We ran DFT-PBE on Er2TcCo3 in P63/mmc and found that its cell volume V (12 atoms) is 186.7 Å³ and its volume per atom is 15.56 Å³. We ran MACE-MPA-0 (machine-learned potential) on ZrTiO<sub>4</sub> in I4<sub>1</sub>md, tetragonal and found that its unit cell volume (24 atoms) is 287.6 Å³. When RhPt<sub>4</sub> in I4/m, tetragonal is calculated with DFT (r2SCAN), the volume of the conventional unit cell is 150.3 Å³ and the number of formula units Z is 2. We ran PET-OMAD-S (machine-learned potential) on Zn5Ga3 in R-3m and found that its cell volume (hexagonal axes) is 373.7 Å³ and its number of atoms in the cell is 24.